First-principles data

SCAN predicts that rock-salt InN [Fm-3m] has a cell volume (8 atoms) of 100.1 Å³ and a volume per atom of 12.51 Å³. r2SCAN predicts that ScCo₄Au [F-43m, no. 216] has a unit cell volume of 319.7 Å³ and a number of atoms in the cell of 24. r2SCAN gives Ti₄MoCo [Cmmm, no. 65] a cell volume of 187.4 Å³ and a number of atoms in the cell of 12. PBE predicts that GeYSbSe4 [I-4m2] has a volume of the conventional unit cell (14 atoms) of 379.3 Å³. r2SCAN+D4 predicts that Sb₄Cl₁₃F₇ [P1, no. 1] has a unit cell volume (24 atoms) of 619.2 Å³. SCAN+rVV10 predicts that Ni3Si [Fm-3m] has a volume of the conventional unit cell (16 atoms) of 165.2 Å³ and a volume per atom of 10.32 Å³. BEEF-vdW gives CsKCu₂Cd₂S₄ [Cmm2, no. 35] a cell volume V (20 atoms) of 552.9 Å³. r2SCAN+rVV10 predicts that K2HfSe3 [Cmc21] has a volume of the unit cell (24 atoms) of 757.9 Å³. HSE06 gives TlSr₈Al₁₁O₂₄Se₂ [P-4, no. 81] a volume of the conventional unit cell of 825.7 Å³ and a number of atoms in the cell of 46. TPSSh predicts that RbKCa₂As₂ [P4mm, no. 99] has a volume of the unit cell (6 atoms) of 208.9 Å³ and a volume per atom of 34.81 Å³. r2SCAN+rVV10 predicts that Sr2ZnWO6 [Fm-3m] has a unit cell volume (40 atoms) of 499.2 Å³. WC gives Ga₇AlSb₃As₅ [Cm, no. 8] a volume of the conventional unit cell (32 atoms) of 813.4 Å³. PBEsol predicts that CaHgAs [P-62m, no. 189] has a cell volume V (9 atoms) of 212.1 Å³ and a volume per atom of 23.56 Å³. HISS gives LaGe [P21/m] a unit cell volume of 107.5 Å³ and a number of atoms in the cell of 4. PBE predicts that Te [Pm-3m, no. 221] has a conventional cell volume (1 atom) of 32.51 Å³. SevenNet-0 (machine-learned potential) predicts that MgGa₂S₄ [Cmcm, no. 63] has a cell volume V (28 atoms) of 506.8 Å³. r2SCAN gives Na2CrHf2S6 [C2/m] a cell volume V (22 atoms) of 470.4 Å³. PBEsol predicts that Cu₂SnSSe₂ [Cmc2₁, no. 36] has a unit cell volume of 520.0 Å³ and a number of atoms in the cell of 24. PBEsol predicts that PbMg₂S₃ [P3m1, no. 156] has a unit cell volume (6 atoms) of 155.3 Å³. PBEsol gives Hf₂CGe [R3m, no. 160] a cell volume (hexagonal axes) of 186.5 Å³, a number of atoms in the cell of 12 and a volume per atom of 15.54 Å³. HSEsol predicts that CaSn₃O₇ [P-1, no. 2] has a cell volume (Z = 2) of 257.8 Å³. HSE06+D3 gives La2GeCl2 [R-3m] a unit-cell volume (hexagonal axes, 15 atoms) of 468.1 Å³. r2SCAN gives PbDyCuSe₃ [Pnma, no. 62] a volume of the conventional unit cell (Z = 4) of 582.2 Å³. PBEsol predicts that In₂GaAlO₆ [Cm, no. 8] has a unit-cell volume of 225.0 Å³ and a number of formula units Z of 2.